Compound, Space group, Theory, Remark, Result
zinc-blende SiGe, F-43m, LDA, -, volume of the unit cell 167.5 Å³; number of atoms in the cell 8
BaSrCu2P2, P-3m1, r2SCAN, -, volume of the unit cell 131.9 Å³; number of formula units Z 1; volume per atom 21.98 Å³
ZnBe4Se2Te3, I-4m2, r2SCAN, -, volume of the unit cell 430.1 Å³; number of formula units Z 2; volume per atom 21.50 Å³
Rb2Li2MgZnSe4, C222, r2SCAN, -, volume of the unit cell 506.6 Å³; number of formula units Z 2
Ga2AlN3, Immm, PBEsol, -, volume of the unit cell (12 atoms) 108.6 Å³
ZnC2S4, P21/c, r²SCAN+D3(BJ), -, volume of the unit cell 257.9 Å³; number of atoms in the cell 14
TaSi2, I4/mmm, optB88-vdW, -, volume of the unit cell (6 atoms) 90.41 Å³; volume per atom 15.07 Å³
C19H10BrCl3O, P-1, r²SCAN+rVV10, -, volume of the unit cell (Z = 2) 821.4 Å³
HgVCl3, P63/mmc, r²SCAN+U, -, volume of the unit cell (10 atoms) 266.2 Å³
Co2UO6, P-31m, r2SCAN, -, volume of the unit cell (9 atoms) 92.88 Å³
wurtzite ZnO, -, PBE, -, volume of the unit cell 49.93 Å³; number of atoms in the cell 4; volume per atom 12.48 Å³
MnAlSi2, P42/mnm, r2SCAN, -, volume of the unit cell 222.4 Å³; number of formula units Z 4; volume per atom 13.90 Å³
In4Te3S, Cmmm, PBE, -, volume of the unit cell 1029 Å³; number of formula units Z 4; volume per atom 32.17 Å³
AlGaP2, P3m1, MACE-MPA-0 (machine-learned potential), -, volume of the unit cell 83.76 Å³; number of formula units Z 1
NaPS3, P21/m, r2SCAN, -, volume of the unit cell (Z = 4) 482.2 Å³
CaC6, R-3m, r²SCAN+D3(BJ), -, volume of the unit cell (hexagonal axes) 214.8 Å³; number of atoms in the cell 21
CoPtAl2, P21, PET-OMat-S (machine-learned potential), -, volume of the unit cell 108.5 Å³; number of formula units Z 2
Y4Rh9Ge5, R-3m, r2SCAN, -, volume of the unit cell (hexagonal axes) 918.0 Å³; number of atoms in the cell 54
TaNb3AsP3, Pmm2, MACE-MPA-0 (machine-learned potential), -, volume of the unit cell 128.0 Å³; number of formula units Z 1
GaAl2BN4, Pm, PBEsol, -, volume of the unit cell (Z = 1) 75.49 Å³
Sr3RuRh5P6, C2, r2SCAN, -, volume of the unit cell (Z = 2) 552.6 Å³
Al2AsSb, R3m, r2SCAN, -, volume of the unit cell (hexagonal axes) 313.4 Å³; number of formula units Z 3
Mg2AgAlS4, I-4, HSE06, -, volume of the unit cell (Z = 2) 351.9 Å³
MgGdAg, P-62m, r2SCAN, not the ground state; doubtful: it relaxed to a cell whose proportions differ from the given one's by over 8%, volume of the unit cell (9 atoms) 215.3 Å³; volume per atom 23.92 Å³